Calculated properties

We ran MACE-MPA-0 (machine-learned potential) on rhombohedral BiNbLi2O6 in R3 and found that its cell volume (hexagonal axes) is 373.3 Å³ and its number of formula units Z is 3.

We ran r²SCAN on Y2Mn3Al in R-3m and found that its unit cell volume (hexagonal axes, Z = 3) is 365.9 Å³.

We ran r2SCAN+U on trigonal Ba4HgFe3S8O32 in P-3 and found that its volume of the unit cell (48 atoms) is 669.6 Å³.

We ran MS-B86bl on tetragonal In2ZrHfSc4 in I4/mmm and found that its cell volume is 371.7 Å³ and its number of formula units Z is 2.